Computed values

[r2SCAN+rVV10 with HSE06 band edges] CoAl(110) on BaO(110) (rock salt structure): electron barrier = 0.70 eV
[GGA-PBEsol] LiLaNiSi (space group No. 216) (remark: without LO-TO splitting): highest zone-center phonon frequency = 336 cm-1
[r²SCAN] Cs2CaV2O7 (space group P21/c): formation energy = -2.7 eV/atom
[r2SCAN with HSE06 band edges] Au contact on CdS (101̄0) (remark: this method failed a lab check: a barrier's change between two contacts on one III–V crystal; this method failed a lab check: a barrier's change between two nitrides or other such compounds on Si or Ge): electron barrier = 0.582 eV, hole barrier = 1.58 eV; vs lab value: Au on CdS: Schottky barrier for electrons 0.8 eV (typical value)
[r2SCAN+U+rVV10] Tl2Fe(SeO3)2 (space group C2/m): sizes of spin moments (with spin-orbit coupling, Fe) = 3.52 μB
[r²SCAN] Zr₂PdPt (space group No. 38): unscreened plasma energy of free electrons = 3.64 eV, least unscreened plasma energy over polarisations = 3.30 eV, lowest plasmon = 13.53 eV, plasmonic quality −ε1/ε2 at 633 nm = 0.08, sunlight absorbed by an opaque piece = 43 %, daylight through a 10 nm film = 27 %
[r2SCAN+rVV10] TlAuPuTe3 (space group Cmcm): nearest neighbours (Au–Te) = 2.75 Å, nearest neighbours (Pu–Te) = 3.06 Å, nearest neighbours (Tl–Te) = 3.44 Å
[r2SCAN with HSE06 band edges] ScAlN₂ (space group No. 26), Al_N defect, Wyckoff position 2a at (0, 0.18, 0.56), chemical potentials most favourable to the defect (remark: further charges may be stable): formation energy with Fermi level at valence band top (charge +4) = -5.01 eV, formation energy with Fermi level at valence band top (charge +3) = -3.33 eV, formation energy with Fermi level at valence band top (charge +2) = -0.95 eV, formation energy with Fermi level at valence band top (charge +1) = 2.16 eV, formation energy with Fermi level at valence band top (charge 0) = 4.96 eV, formation energy with Fermi level at valence band top (charge -1) = 8.13 eV
[r²SCAN] Mn3B2 (space group Cmmm): volume = 10 Å³/atom
[r2SCAN+rVV10] Au₂O₃ (010)/Ta₃N₅ (001) interface: work of separation = 3.29 J/m², shortest distance across = 2.06 Å, interface dipole = 1.13 eV
[r2SCAN+rVV10] InAlAs₂ (space group No. 160): isochoric specific heat at 298 K = 0.314 J/(g K)
[r²SCAN] MgZr₂O₅ (space group No. 63), temperature: 300 K: cubic forces at classical thermal displacements percent of harmonic = 14, four phonon percent of heat carrying phonons scattering = 8, tunnelling percent of conductivity = 5